Simulation summary

formula & space group & theory & result \\
\hline
NdSb & P4/mmm, No. 123 & r2SCAN+rVV10 & shortest Nd–Sb distance 3.36 Å \\
Ag3HfF8 & Pm-3m & r2SCAN & shortest Hf–F distance 2.13 Å; shortest Ag–F distance 2.44 Å \\
Mg$_{30}$MnNbO$_{32}$ & P4/mmm, No. 123 & r2SCAN+U & shortest Mg–O distance 2.01 Å; shortest Mn–O distance 2.16 Å; shortest Nb–O distance 2.22 Å \\
WRh & Pmma, No. 51 & r2SCAN & shortest W–Rh distance 2.71 Å \\
EuPu$_2$H$_8$ & Immm, No. 71 & r2SCAN & shortest H–H bond length 2.25 Å; shortest Pu–H distance 2.27 Å; shortest Eu–H distance 2.33 Å \\
Na2MgH4 & I41/acd & r2SCAN & shortest Mg–H distance 1.91 Å; shortest Na–H distance 2.28 Å \\
YIn2 & Cmmm & r2SCAN & shortest In–In bond length 3.12 Å; shortest Y–In distance 3.18 Å \\
HoPt2In & P63/mmc & r2SCAN & shortest Pt–In distance 2.74 Å; shortest Ho–Pt distance 2.98 Å \\
Mg$_3$WN$_3$ & Cmcm, No. 63 & r2SCAN & shortest W–N distance 1.95 Å; shortest Mg–N distance 2.11 Å \\
Fe$_2$Pd$_8$Bi & C2/m, No. 12 & r2SCAN & shortest Fe–Pd distance 2.57 Å; shortest Pd–Bi distance 2.74 Å \\
Zr$_3$Ga$_3$Al & C2/m, No. 12 & r2SCAN & shortest Ga–Al distance 2.48 Å; shortest Ga–Ga bond length 2.52 Å; shortest Zr–Ga distance 2.80 Å \\
beta-Ca$_2$(SO$_4$)$_2$·H$_2$O & - & r2SCAN & shortest H–O distance 0.96 Å; shortest S–O distance 1.47 Å; shortest Ca–O distance 2.35 Å \\
CaMg$_2$Ag$_3$ & P4/mmm, No. 123 & r2SCAN & shortest Mg–Ag distance 2.85 Å; shortest Ca–Ag distance 3.20 Å \\
Ni$_5$ZnGa$_2$ & I4/mmm, No. 139 & r2SCAN & shortest Ni–Ga distance 2.43 Å; shortest Ni–Ni bond length 2.46 Å; shortest Ni–Zn distance 2.46 Å \\
TaNb$_2$Mo & P4/mmm, No. 123 & r2SCAN & shortest Nb–Mo distance 2.79 Å; shortest Ta–Nb distance 2.86 Å \\
Nb$_4$Al$_2$CN & P-3m1, No. 164 & r2SCAN & shortest Nb–C distance 2.17 Å; shortest Nb–N distance 2.21 Å; shortest Nb–Al distance 2.84 Å \\